Simulation summary

r2SCAN+U run on Ca2CrNbO6 in P21/c finished: phonon free energy Fph(50 K) = 66 meV per atom, phonon free energy Fph(100 K) = 65 meV per atom, phonon free energy Fph(200 K) = 58 meV per atom, phonon free energy Fph(298 K) = 43 meV per atom, phonon free energy Fph(600 K) = -39 meV per atom, phonon free energy Fph(1000 K) = -204 meV per atom
r2SCAN meta-GGA run on Pb₂CdTeO₆ in C2/c finished: phonon free energy Fph(50 K) = 52 meV per atom, phonon free energy Fph(100 K) = 49 meV per atom, phonon free energy Fph(200 K) = 33 meV per atom, phonon free energy Fph(298 K) = 9 meV per atom, phonon free energy Fph(600 K) = -103 meV per atom, phonon free energy Fph(1000 K) = -309 meV per atom
r2SCAN+rVV10 run on CuAuF₅ in C2/c finished: phonon free energy Fph(50 K) = 52 meV per atom, phonon free energy Fph(100 K) = 48 meV per atom, phonon free energy Fph(200 K) = 34 meV per atom, phonon free energy Fph(298 K) = 10 meV per atom, phonon free energy Fph(600 K) = -99 meV per atom, phonon free energy Fph(1000 K) = -302 meV per atom
r2SCAN meta-GGA run on RbKAgF₆ in Cm finished: phonon free energy Fph(50 K) = 39 meV per atom, phonon free energy Fph(100 K) = 35 meV per atom, phonon free energy Fph(200 K) = 17 meV per atom, phonon free energy Fph(298 K) = -12 meV per atom, phonon free energy Fph(600 K) = -140 meV per atom, phonon free energy Fph(1000 K) = -368 meV per atom
r2SCAN meta-GGA run on Sr₃SmRhO₆ in R3̄c finished: phonon free energy Fph(50 K) = 52 meV per atom, phonon free energy Fph(100 K) = 50 meV per atom, phonon free energy Fph(200 K) = 39 meV per atom, phonon free energy Fph(298 K) = 19 meV per atom, phonon free energy Fph(600 K) = -82 meV per atom, phonon free energy Fph(1000 K) = -272 meV per atom
r2SCAN meta-GGA run on DyCuS₂ in Pnma finished: phonon free energy Fph(50 K) = 32 meV per atom, phonon free energy Fph(100 K) = 27 meV per atom, phonon free energy Fph(200 K) = 7 meV per atom, phonon free energy Fph(298 K) = -23 meV per atom, phonon free energy Fph(600 K) = -160 meV per atom, phonon free energy Fph(1000 K) = -400 meV per atom
r2SCAN meta-GGA run on Y₃O₂F₅ in Pnma finished: phonon free energy Fph(50 K) = 53 meV per atom, phonon free energy Fph(100 K) = 52 meV per atom, phonon free energy Fph(200 K) = 41 meV per atom, phonon free energy Fph(298 K) = 22 meV per atom, phonon free energy Fph(600 K) = -74 meV per atom, phonon free energy Fph(1000 K) = -260 meV per atom
r2SCAN meta-GGA run on Rb2WO4 in C2/m finished: phonon free energy Fph(50 K) = 53 meV per atom, phonon free energy Fph(100 K) = 48 meV per atom, phonon free energy Fph(200 K) = 28 meV per atom, phonon free energy Fph(298 K) = -2 meV per atom, phonon free energy Fph(600 K) = -129 meV per atom, phonon free energy Fph(1000 K) = -354 meV per atom
r2SCAN meta-GGA run on Sc₃S in Cmcm finished: phonon free energy Fph(50 K) = 37 meV per atom, phonon free energy Fph(100 K) = 35 meV per atom, phonon free energy Fph(200 K) = 21 meV per atom, phonon free energy Fph(298 K) = -4 meV per atom, phonon free energy Fph(600 K) = -121 meV per atom, phonon free energy Fph(1000 K) = -335 meV per atom
r2SCAN meta-GGA run on NaLa2RuO6 in P21/c finished: phonon free energy Fph(50 K) = 58 meV per atom, phonon free energy Fph(100 K) = 56 meV per atom, phonon free energy Fph(200 K) = 45 meV per atom, phonon free energy Fph(298 K) = 26 meV per atom, phonon free energy Fph(600 K) = -70 meV per atom, phonon free energy Fph(1000 K) = -254 meV per atom
r2SCAN meta-GGA run on defect chalcopyrite MnGa₂Se₄ finished: phonon free energy Fph(50 K) = 28 meV per atom, phonon free energy Fph(100 K) = 24 meV per atom, phonon free energy Fph(200 K) = 2 meV per atom, phonon free energy Fph(298 K) = -30 meV per atom, phonon free energy Fph(600 K) = -173 meV per atom, phonon free energy Fph(1000 K) = -421 meV per atom
r2SCAN meta-GGA run on V₃Sb₂S₆ in P6₃/mcm finished: phonon free energy Fph(50 K) = 45 meV per atom, phonon free energy Fph(100 K) = 43 meV per atom, phonon free energy Fph(200 K) = 29 meV per atom, phonon free energy Fph(298 K) = 6 meV per atom, phonon free energy Fph(600 K) = -104 meV per atom, phonon free energy Fph(1000 K) = -309 meV per atom
r2SCAN meta-GGA run on Ba₂Y₃Si₂O₈F₅ in Pba2 finished: phonon free energy Fph(50 K) = 65 meV per atom, phonon free energy Fph(100 K) = 63 meV per atom, phonon free energy Fph(200 K) = 52 meV per atom, phonon free energy Fph(298 K) = 33 meV per atom, phonon free energy Fph(600 K) = -61 meV per atom, phonon free energy Fph(1000 K) = -241 meV per atom
r2SCAN meta-GGA run on Sr₂AuN in Cmcm finished: phonon free energy Fph(50 K) = 27 meV per atom, phonon free energy Fph(100 K) = 21 meV per atom, phonon free energy Fph(200 K) = -5 meV per atom, phonon free energy Fph(298 K) = -41 meV per atom, phonon free energy Fph(600 K) = -195 meV per atom, phonon free energy Fph(1000 K) = -459 meV per atom
r2SCAN meta-GGA run on Y3Bi5O12 in I-43m finished: phonon free energy Fph(50 K) = 53 meV per atom, phonon free energy Fph(100 K) = 50 meV per atom, phonon free energy Fph(200 K) = 37 meV per atom, phonon free energy Fph(298 K) = 15 meV per atom, phonon free energy Fph(600 K) = -92 meV per atom, phonon free energy Fph(1000 K) = -289 meV per atom
r2SCAN meta-GGA run on alpha-Cu₃V₂O₈ in P1̄ finished: phonon free energy Fph(50 K) = 70 meV per atom, phonon free energy Fph(100 K) = 69 meV per atom, phonon free energy Fph(200 K) = 59 meV per atom, phonon free energy Fph(298 K) = 41 meV per atom, phonon free energy Fph(600 K) = -47 meV per atom, phonon free energy Fph(1000 K) = -218 meV per atom
r2SCAN+U run on MgNiO₂ in R3̄m finished: phonon free energy Fph(50 K) = 68 meV per atom, phonon free energy Fph(100 K) = 67 meV per atom, phonon free energy Fph(200 K) = 61 meV per atom, phonon free energy Fph(298 K) = 48 meV per atom, phonon free energy Fph(600 K) = -27 meV per atom, phonon free energy Fph(1000 K) = -183 meV per atom
r2SCAN+rVV10 run on Cu₂CdSnTe₂S₂ in Fmm2 finished: phonon free energy Fph(50 K) = 26 meV per atom, phonon free energy Fph(100 K) = 20 meV per atom, phonon free energy Fph(200 K) = -5 meV per atom, phonon free energy Fph(298 K) = -40 meV per atom, phonon free energy Fph(600 K) = -192 meV per atom, phonon free energy Fph(1000 K) = -454 meV per atom
r2SCAN+U run on La2FeSbO7 in Imma finished: phonon free energy Fph(50 K) = 60 meV per atom, phonon free energy Fph(100 K) = 58 meV per atom, phonon free energy Fph(200 K) = 48 meV per atom, phonon free energy Fph(298 K) = 31 meV per atom, phonon free energy Fph(600 K) = -61 meV per atom, phonon free energy Fph(1000 K) = -240 meV per atom
r2SCAN meta-GGA run on AgAsSeO6 in P312 finished: phonon free energy Fph(50 K) = 75 meV per atom, phonon free energy Fph(100 K) = 73 meV per atom, phonon free energy Fph(200 K) = 64 meV per atom, phonon free energy Fph(298 K) = 49 meV per atom, phonon free energy Fph(600 K) = -33 meV per atom, phonon free energy Fph(1000 K) = -195 meV per atom
r2SCAN meta-GGA run on 21H-SiC finished: phonon free energy Fph(50 K) = 112 meV per atom, phonon free energy Fph(100 K) = 112 meV per atom, phonon free energy Fph(200 K) = 110 meV per atom, phonon free energy Fph(298 K) = 104 meV per atom, phonon free energy Fph(600 K) = 58 meV per atom, phonon free energy Fph(1000 K) = -50 meV per atom
r2SCAN meta-GGA run on TaMnIrAl in F4̄3m finished: phonon free energy Fph(50 K) = 40 meV per atom, phonon free energy Fph(100 K) = 38 meV per atom, phonon free energy Fph(200 K) = 25 meV per atom, phonon free energy Fph(298 K) = 2 meV per atom, phonon free energy Fph(600 K) = -111 meV per atom, phonon free energy Fph(1000 K) = -319 meV per atom
r2SCAN+rVV10 run on Sb₄Se₃ in R3̄m finished: phonon free energy Fph(50 K) = 18 meV per atom, phonon free energy Fph(100 K) = 10 meV per atom, phonon free energy Fph(200 K) = -19 meV per atom, phonon free energy Fph(298 K) = -61 meV per atom, phonon free energy Fph(600 K) = -233 meV per atom, phonon free energy Fph(1000 K) = -520 meV per atom
r2SCAN+U run on NiGe(BO₃)₂ in R3̄ finished: phonon free energy Fph(50 K) = 106 meV per atom, phonon free energy Fph(100 K) = 106 meV per atom, phonon free energy Fph(200 K) = 101 meV per atom, phonon free energy Fph(298 K) = 92 meV per atom, phonon free energy Fph(600 K) = 34 meV per atom, phonon free energy Fph(1000 K) = -92 meV per atom